First-principles data

## YbNiRhAs2 (P4/nmm)
r2SCAN results
shear modulus: 46 GPa
Young's modulus: 123 GPa

## P6/mmm SrAg5(0001) on Fm-3m PbS(100)
r2SCAN+rVV10 with HSE06 band edges results
remark: this method failed a lab check: a barrier's change between two metals on one substrate
hole barrier: 0.796 eV

## C4Cl3CoO4Si (R3), at 3 GPa
HSE06+D3 results
lattice constant a: 9.362 Å
lattice constant c: 8.445 Å
density: 2.373 g/cm³
mean distance to the nearest neighbour: 1.465 Å
shortest distance from C to its first shell of neighbours: 1.133 Å
longest distance from C to its first shell of neighbours: 1.141 Å

## Hf₂ZrTiTe₈, atomically thin sheet
r2SCAN results
density of states within about 0.4 eV of the Fermi level: 0.318 states/eV per atom

## Zr₃AlN(001) on top of copper indium telluride (103)
r2SCAN+rVV10 results
shortest distance across: 2.83 Å
interface dipole: -0.99 eV

## LaMnSbO₆ (P312, No. 149), pressurized to 3 GPa
r2SCAN results
volume: 13 Å³/atom

## Y₃VO₅(OH)₃ (P2₁/m, No. 11)
r2SCAN+U shifted to the HSE06 gap results
refractive index at 589 nm (along b): 1.89
refractive index at 589 nm (at 12° from a): 1.90
refractive index at 589 nm (at 27° from c): 1.92

## ZrPtSn (F-43m), at 300 K
r2SCAN results
lattice thermal conductivity: 17 W/(m K)
isotopically pure lattice thermal conductivity: 17 W/(m K)
lattice thermal conductivity in 100 nm grains: 9.4 W/(m K)
lattice thermal diffusivity: 9.0 mm²/s
isochoric heat capacity: 1.83 MJ/(m³ K)
heat capacity weighted anharmonic linewidth percent of frequency: 0.35

## NiRuP6 (C2/m)
r2SCAN results
mean Bader charge (Ni): 0.21 e
mean Bader charge (Ru): 0.14 e
mean Bader charge (P): -0.06 e

## interface of β-Ga₁.₅Al₀.₅O₃ with β-Al₀.₂₅In₀.₂₅Ga₁.₅O₃ grown on β-Ga₂O₃(2̄01)
a dielectric-dependent hybrid + spin-orbit coupling results
remark: this method failed a lab check: barrier for holes
hole barrier from the first layer into the second: -0.101 eV

## NaTlFeBr₅ (C2/c, No. 15)
r2SCAN+U+rVV10 results
field gradient Vzz (Na): -1.92 ×10²¹ V/m²
field gradient's asymmetry (Na): 0.06
quadrupole coupling size (Na): 4.83 MHz
highest NQR line (Na): 2.42 MHz
field gradient Vzz (Tl): -21.2 ×10²¹ V/m²
field gradient's asymmetry (Tl): 0.50

## Cr₄AlGeC₂ (112̄0) surface (P6̄m2, No. 187), film thickness 4.3 Å
PBEsol+DMFT results
largest lasting moment of a d shell in the paramagnet: 2.942 μB
largest instantaneous moment of a d shell: 3.292 μB

## Ti₄B₄CN (101̄7) surface (R3̄m, No. 166)
r2SCAN results
surface energy: 2.6 J/m2

## amorphous Si₀.₅₃B₀.₄₇O₁.₇₆₅
r2SCAN+rVV10 results
remark: a learned potential made the glass; the cells have voids
harmonic heat capacity (500 K): 1.06 J/(g K)
harmonic heat capacity (600 K): 1.15 J/(g K)

## Ca₂PbO₃ (P3̄m1, No. 164)
r2SCAN results
theoretical smallest direct gap: 2.565 eV

## SiC (P3m1, No. 156), Al(C), position 1c, fractional coordinates 2/3, 1/3, 0.95, growth conditions minimizing the defect's E_f
r2SCAN with HSE06 band edges results
formation energy with Fermi level at valence band top (charge +3): 4.41 eV
formation energy with Fermi level at valence band top (charge +1): 5.87 eV
formation energy with Fermi level at valence band top (charge 0): 7.32 eV
formation energy with Fermi level at valence band top (charge -1): 9.31 eV